Computed values

MgCoGe (space group Pnma)
functional: r2SCAN meta-GGA
Mg-site Vzz: -1.15 ×10²¹ V/m²
magnesium electric field gradient (EFG) asymmetry parameter: 0.23
absolute value of eQV_zz/h at the magnesium nucleus: 5.55 MHz
highest nuclear quadrupole resonance frequency of magnesium: 1.65 MHz
Co-site Vzz: 2.43 ×10²¹ V/m²
cobalt electric field gradient (EFG) asymmetry parameter: 0.39

Rb2CaNpTe4 (space group P2/m)
functional: r2SCAN+rVV10
Ca-site Vzz: 0.49 ×10²¹ V/m²
calcium electric field gradient (EFG) asymmetry parameter: 0.16
absolute value of eQV_zz/h at the calcium nucleus: 0.480 MHz
highest nuclear quadrupole resonance frequency of calcium: 0.103 MHz

CsAgZnCl4 (space group P21/m)
functional: r2SCAN+rVV10
Cs-site Vzz: -1.62 ×10²¹ V/m²
cesium electric field gradient (EFG) asymmetry parameter: 0.47
absolute value of eQV_zz/h at the cesium nucleus: 0.134 MHz
highest nuclear quadrupole resonance frequency of cesium: 0.028 MHz
Ag-site Vzz: -2.47 ×10²¹ V/m²
silver electric field gradient (EFG) asymmetry parameter: 0.60

KZrVO5 (space group C2/c)
functional: r2SCAN meta-GGA
K-site Vzz: 2.86 ×10²¹ V/m²
potassium electric field gradient (EFG) asymmetry parameter: 0.94
absolute value of eQV_zz/h at the potassium nucleus: 4.16 MHz
highest nuclear quadrupole resonance frequency of potassium: 2.37 MHz
Zr-site Vzz: -22.6 ×10²¹ V/m²
zirconium electric field gradient (EFG) asymmetry parameter: 0.33

C12H8Cl4N2 (space group C2/c)
functional: r2SCAN+rVV10
N-site Vzz: -8.36 ×10²¹ V/m²
nitrogen electric field gradient (EFG) asymmetry parameter: 0.29
absolute value of eQV_zz/h at the nitrogen nucleus: 4.13 MHz
highest nuclear quadrupole resonance frequency of nitrogen: 3.39 MHz

Bi2Se2S (space group R-3m)
functional: r2SCAN+rVV10
Bi-site Vzz: 0.55 ×10²¹ V/m²
bismuth electric field gradient (EFG) asymmetry parameter: 0.00
absolute value of eQV_zz/h at the bismuth nucleus: 5.66 MHz
highest nuclear quadrupole resonance frequency of bismuth: 0.943 MHz
Se-site Vzz: -2.19 ×10²¹ V/m²
selenium electric field gradient (EFG) asymmetry parameter: 0.00

nickel tin telluride Ni2SnTe (space group P-6m2)
functional: r2SCAN meta-GGA
Te-site Vzz: 3.65 ×10²¹ V/m²
tellurium electric field gradient (EFG) asymmetry parameter: 0.00

Ba-Pt-In compound Ba3Pt4In4 (space group Immm)
functional: r2SCAN meta-GGA
In-site Vzz: -8.05 ×10²¹ V/m²
indium electric field gradient (EFG) asymmetry parameter: 0.34
absolute value of eQV_zz/h at the indium nucleus: 150 MHz
highest nuclear quadrupole resonance frequency of indium: 24.8 MHz

K3(CO3)F (space group R-3c)
functional: r2SCAN meta-GGA
O-site Vzz: -12.5 ×10²¹ V/m²
oxygen electric field gradient (EFG) asymmetry parameter: 0.95
absolute value of eQV_zz/h at the oxygen nucleus: 7.76 MHz
highest nuclear quadrupole resonance frequency of oxygen: 2.07 MHz
F-site Vzz: 0.60 ×10²¹ V/m²
fluorine electric field gradient (EFG) asymmetry parameter: 0.00

strontium copper vanadium selenide SrCuVSe3 (space group P21/m)
functional: r2SCAN meta-GGA
Sr-site Vzz: 2.76 ×10²¹ V/m²
strontium electric field gradient (EFG) asymmetry parameter: 0.10
absolute value of eQV_zz/h at the strontium nucleus: 20.4 MHz
highest nuclear quadrupole resonance frequency of strontium: 3.40 MHz
Cu-site Vzz: 1.80 ×10²¹ V/m²
copper electric field gradient (EFG) asymmetry parameter: 0.99

lithium calcium rhenium nitride Li3CaReN3 (space group R-3)
functional: r2SCAN meta-GGA
Li-site Vzz: -0.141 ×10²¹ V/m²
lithium electric field gradient (EFG) asymmetry parameter: 0.65
absolute value of eQV_zz/h at the lithium nucleus: 0.136 MHz
highest nuclear quadrupole resonance frequency of lithium: 0.073 MHz
Ca-site Vzz: -2.08 ×10²¹ V/m²
calcium electric field gradient (EFG) asymmetry parameter: 0.00

Ca2Rh5AlSi2 (space group P4/mbm)
functional: r2SCAN meta-GGA
Ca-site Vzz: 3.59 ×10²¹ V/m²
calcium electric field gradient (EFG) asymmetry parameter: 0.76
absolute value of eQV_zz/h at the calcium nucleus: 3.54 MHz
highest nuclear quadrupole resonance frequency of calcium: 0.712 MHz
Al-site Vzz: 1.37 ×10²¹ V/m²
aluminum electric field gradient (EFG) asymmetry parameter: 0.00

G-phase Mg6Ni16Si7
functional: r2SCAN meta-GGA
Mg-site Vzz: 1.02 ×10²¹ V/m²
magnesium electric field gradient (EFG) asymmetry parameter: 0.00
absolute value of eQV_zz/h at the magnesium nucleus: 4.92 MHz
highest nuclear quadrupole resonance frequency of magnesium: 1.48 MHz

Sr-Ru-Zn compound SrRuZn3 (space group C2/m)
functional: r2SCAN meta-GGA
Sr-site Vzz: 5.99 ×10²¹ V/m²
strontium electric field gradient (EFG) asymmetry parameter: 0.01
absolute value of eQV_zz/h at the strontium nucleus: 44.2 MHz
highest nuclear quadrupole resonance frequency of strontium: 7.36 MHz
Ru-site Vzz: 3.81 ×10²¹ V/m²
ruthenium electric field gradient (EFG) asymmetry parameter: 0.81

TlYMgCl6 (space group P-31c)
functional: r2SCAN+rVV10
Tl-site Vzz: -2.30 ×10²¹ V/m²
thallium electric field gradient (EFG) asymmetry parameter: 0.00
Y-site Vzz: 1.15 ×10²¹ V/m²
yttrium electric field gradient (EFG) asymmetry parameter: 0.00
Mg-site Vzz: -0.117 ×10²¹ V/m²
magnesium electric field gradient (EFG) asymmetry parameter: 0.00

cesium silver bismuth oxide CsAgBi2O4 (space group C2/m)
functional: r2SCAN+rVV10
Bi-site Vzz: -64.5 ×10²¹ V/m²
bismuth electric field gradient (EFG) asymmetry parameter: 0.30
absolute value of eQV_zz/h at the bismuth nucleus: 658 MHz
highest nuclear quadrupole resonance frequency of bismuth: 109 MHz